Simulation summary

compound & symmetry & system & functional & remark & result \\
\hline
monoclinic Sr$_5$MgS$_6$ & C2/m & - & DD-r2SCANH & - & calculated smallest direct gap 4.839 eV \\
tetragonal Hf$_3$Ru$_5$B$_2$ & P4/mbm & Mössbauer hyperfine parameters of 99Ru & r2SCAN & - & mean isomer shift against Ru metal -0.17 mm/s \\
rhombohedral Mg$_{12}$Zn$_3$AlSe$_{16}$ & R3m & - & r2SCAN & - & shear modulus 19 GPa; Young's modulus 50 GPa \\
CaGdON & P4/mmm & - & r2SCAN shifted to the HSE06 gap & - & refractive index at long wavelengths 2.63; electronic permittivity 6.94; refractive index at 589 nm 2.45; birefringence at long wavelengths 0.529; birefringence at 589 nm 0.047; onset of direct absorption at 1 per μm 0.81 eV \\
BaCuSF & P4/nmm & interstitial H & r2SCAN with HSE06 band edges & further charges may be stable & transition level above valence band (+1/-1) 1.43 eV; transition level below conduction band (+1/-1) 1.33 eV \\
NiAl(110) coating on corundum-type Ga$_2$O$_3$(11$\bar{2}$0) & - & - & r2SCAN+rVV10 & - & spacing 1.17 Å \\
monoclinic Au$_4$GeBi$_5$ & C2/m & - & r2SCAN+rVV10 & - & states at the Fermi level 0.44 per eV per atom \\
CsScH2As2O8 & P21/c & - & r2SCAN & - & electrons per atom (filled shells, Cs 5p) 6.0; band centre from the valence band top (filled shells, Cs 5p) -5.86 eV; electrons per atom (filled shells, Sc 3d) 1.1; band centre from the valence band top (filled shells, Sc 3d) -2.64 eV; electrons per atom (filled shells, H 1s) 0.3; band centre from the valence band top (filled shells, H 1s) -6.58 eV \\
trigonal La$_9$In$_3$C$_2$ & P$\bar{3}$m1 & - & r2SCAN & - & mean Bader basin volume (La) 27.6 Å³; mean Bader basin volume (In) 46.2 Å³; mean Bader basin volume (C) 16.7 Å³ \\
orthorhombic CuAg$_2$Au$_2$Zn & Pmc2$_1$ & - & r2SCAN & - & field gradient Vzz (Cu) 2.23 ×10²¹ V/m²; field gradient's asymmetry (Cu) 0.81; quadrupole coupling size (Cu) 11.9 MHz; highest NQR line (Cu) 6.56 MHz; field gradient Vzz (Zn) -1.57 ×10²¹ V/m²; field gradient's asymmetry (Zn) 0.16 \\
Cd4TeSeS2 & I-42m, #121 & - & HSE06 & - & calculated least direct gap 1.59 eV; calculated band gap with spin-orbit coupling 1.43 eV \\
rhombohedral YCu$_3$AlTc$_3$O$_{12}$ & R$\bar{3}$ & - & r2SCAN+U & - & bulk modulus 231 GPa \\
monoclinic BaIn$_2$Si$_3$O$_{10}$ & P2$_1$/m & - & r2SCAN & - & mean Bader charge (Ba) 1.67 e; mean Bader charge (In) 2.06 e; mean Bader charge (Si) 3.32 e; mean Bader charge (O) -1.57 e \\
monoclinic NbNCl$_2$ & C2/m & - & r2SCAN+rVV10 & - & shear modulus 18 GPa; Young's modulus 44 GPa \\
triclinic ScAlZrSe$_5$ & P$\bar{1}$ & - & r2SCAN+rVV10 & - & density 4.67 g/cm³; energy above competing phases 80 meV/atom; cohesive energy 4.87 eV/atom \\
CdCl2-type NiO$_2$ & - & at 600 K & r2SCAN+U+rVV10 & - & lattice thermal conductivity 120 W/(m K); isotopically pure lattice thermal conductivity 130 W/(m K); lattice thermal conductivity in 100 nm grains 66 W/(m K); lattice thermal diffusivity 31 mm²/s; isochoric heat capacity 3.78 MJ/(m³ K); heat capacity weighted anharmonic linewidth percent of frequency 0.47 \\